formula	space group	functional	result
CsNaSe	P4/nmm	DFT (LDA)	unit cell volume 185.7 Å³; number of formula units Z 2
RaSrMnWO6	F-43m	r2SCAN+U	unit cell volume (Z = 4) 552.0 Å³; volume per atom 13.80 Å³